Computed values

Cs<sub>3</sub>P (space group P6/mmm)
functional: PET-OMat-S (machine-learned potential)
unit cell volume: 262.0 Å³
number of formula units Z: 1

VBO<sub>4</sub> (space group P-43n)
functional: r2SCAN+U
unit cell volume (36 atoms): 629.6 Å³

ScInN2 (space group I41/amd)
functional: DFT (LDA)
unit cell volume: 186.1 Å³
number of atoms in the cell: 16

Fe<sub>3</sub>NiRhIr<sub>3</sub> (space group R3m)
functional: DFT-r2SCAN
unit cell volume (hexagonal axes, 24 atoms): 314.4 Å³

Y<sub>7</sub>Mg<sub>22</sub> (space group R3m)
functional: DFT-r2SCAN
unit cell volume (hexagonal axes): 2206 Å³
number of formula units Z: 3

ReOsAl (space group I4mm)
functional: DFT-r2SCAN
unit cell volume: 83.88 Å³
number of atoms in the cell: 6

In6NP4As (space group R3)
functional: r2SCAN+D3(BJ)+SOC
unit cell volume (hexagonal axes): 854.4 Å³
number of formula units Z: 3

CaPbCdCl<sub>6</sub> (space group P-31c)
functional: r2SCAN+rVV10
unit cell volume (18 atoms): 500.6 Å³

MgAl2S4 (space group I-42m)
functional: AM05
unit cell volume: 307.5 Å³
number of atoms in the cell: 14

CaLaAlSiN<sub>4</sub> (space group P2<sub>1</sub>)
functional: DFT-HSE06
unit cell volume: 211.8 Å³
number of atoms in the cell: 16

Ge<sub>4</sub>SSe<sub>7</sub> (space group C2)
functional: DFT-PBE
unit cell volume: 699.3 Å³
number of atoms in the cell: 24

NdAlGe (space group I4<sub>1</sub>md)
functional: optB86b-vdW
unit cell volume: 264.2 Å³
number of formula units Z: 4